DFT results

At the r2SCAN+rVV10 level, CsRbNaSb in P$\bar{3}$m1, no. 164 shows a quadrupole coupling size (Rb) of 4.45 MHz, a highest NQR line (Rb) of 2.23 MHz, a field gradient Vzz (Na) of 1.73 ×10²¹ V/m², a field gradient's asymmetry (Na) of 0.00, a quadrupole coupling size (Na) of 4.36 MHz and a highest NQR line (Na) of 2.18 MHz.